* PbSc2RuO6 (R3), -1% biaxial strain in the (0001) plane: r2SCAN cell parameter a 5.424 Å, unit-cell edge length c 14.80 Å, theoretical density 6.530 g cm⁻³, average nearest-neighbour interatomic distance 2.056 Å, minimum first-shell coordination distance d_min of Pb 2.362 Å, first-shell Pb bond distance (max.) 2.362 Å